Simulation summary

Compound & Symmetry & Method & Result \\
\hline
Cs$_{2}$CoSe$_{2}$ & Ibam, #72 & r2SCAN+rVV10 & distance to the next valence band of its spin 0.00 eV \\
CaGd2Po4 & P2/m & r2SCAN+rVV10 & distance to the next valence band of its spin 0.00 eV \\
LiSc$_{2}$Br$_{6}$ & C2/c, #15 & r2SCAN+rVV10 & distance to the next valence band of its spin 2.87 eV \\
Lu$_{3}$IrO$_{7}$ & P2$_{1}$/m, #11 & r2SCAN meta-GGA & distance to the next valence band of its spin 0.00 eV \\
KMnF$_{3}$ & Imma, #74 & r2SCAN+U & distance to the next valence band of its spin 0.00 eV \\
KCe(NH$_{2}$)$_{4}$ & C2/c, #15 & r2SCAN meta-GGA & distance to the next valence band of its spin 0.00 eV; distance to the valence top of the other spin 2.58 eV \\
LiAgNp2O2Te2 & P-4m2 & r2SCAN meta-GGA & distance to the next valence band of its spin 0.00 eV \\
Ac$_{3}$Tc$_{2}$O$_{10}$ & C2/m, #12 & r2SCAN meta-GGA & distance to the next valence band of its spin 0.59 eV \\
V2SiO4 & Fd-3m & r2SCAN+U & distance to the next valence band of its spin 0.07 eV \\
Cs$_{4}$NpS$_{4}$ & I-42m, #121 & r2SCAN+rVV10 & distance to the next valence band of its spin 0.00 eV \\
Cs$_{2}$Li$_{2}$NpSe$_{4}$ & C2/m, #12 & r2SCAN+rVV10 & distance to the next valence band of its spin 0.02 eV \\
LiMgCoF$_{6}$ & P4$_{2}$nm, #102 & r2SCAN+U & distance to the next valence band of its spin 0.00 eV \\
Tl$_{3}$Mn$_{2}$Cl$_{2}$F$_{5}$ & I4/mmm, #139 & r2SCAN+U+rVV10 & distance to the next valence band of its spin 0.00 eV \\
Na$_{2}$Co(SeO$_{4}$)$_{2}$ & P-1, #2 & r2SCAN+U & distance to the next valence band of its spin 0.12 eV \\
Ba$_{3}$Fe$_{2}$PtO$_{9}$ & P6$_{3}$mc, #186 & r2SCAN+U & distance to the next valence band of its spin 0.00 eV \\
Ba$_{4}$Sm$_{2}$Cu$_{2}$O$_{9}$ & P-4n2, #118 & r2SCAN meta-GGA & distance to the next valence band of its spin 0.00 eV \\
C$_{9}$H$_{11}$ClCuN$_{6}$ & Pmn2$_{1}$, #31 & r2SCAN+rVV10 & distance to the next valence band of its spin 0.00 eV \\
Ba$_{4}$InIrO$_{8}$ & Cmmm, #65 & r2SCAN meta-GGA & distance to the next valence band of its spin 0.36 eV \\
Be$_{2}$MnCl$_{6}$ & C2/c, #15 & r2SCAN+U & distance to the next valence band of its spin 0.09 eV \\
Fr2NaEuF6 & Fm-3m & r2SCAN meta-GGA & distance to the next valence band of its spin 0.00 eV; distance to the valence top of the other spin 1.72 eV \\
BaGeRuO$_{6}$ & P312, #149 & r2SCAN meta-GGA & distance to the next valence band of its spin 0.20 eV \\
C$_{12}$H$_{16}$Br$_{2}$CuN$_{4}$O$_{4}$ & P2$_{1}$/c, #14 & r2SCAN+rVV10 & distance to the next valence band of its spin 0.00 eV; distance to the valence top of the other spin 0.32 eV \\
Fe$_{2}$RuBr$_{8}$ & C2/m, #12 & r2SCAN+U+rVV10 & distance to the next valence band of its spin 0.20 eV \\
PdHfF$_{6}$ & P-31c, #163 & r2SCAN meta-GGA & distance to the next valence band of its spin 0.00 eV \\
CoSc$_{2}$O$_{4}$ & Fd-3m, #227 & r2SCAN+U & distance to the next valence band of its spin 0.00 eV \\
ZnNiGe2O6 & P21/c & r2SCAN+U & distance to the next valence band of its spin 0.07 eV \\
Na$_{4}$Co$_{7}$(PO$_{4}$)$_{6}$ & Cm, #8 & r2SCAN+U & distance to the next valence band of its spin 0.32 eV \\
CrS$_{2}$ & R3m, #160 & r2SCAN+rVV10 & distance to the next valence band of its spin 0.02 eV \\
K$_{3}$UGe$_{2}$O$_{8}$ & P-3m1, #164 & r2SCAN+U & distance to the next valence band of its spin 0.00 eV \\
Ba$_{2}$CaFeV$_{2}$F$_{14}$ & C2/c, #15 & r2SCAN+U & distance to the next valence band of its spin 0.00 eV; distance to the valence top of the other spin 1.76 eV \\
SrCoRhO6 & P1 & r2SCAN+U & distance to the next valence band of its spin 0.05 eV \\
LaMoO$_{4}$ & P4/nbm, #125 & r2SCAN+U & distance to the next valence band of its spin 2.31 eV \\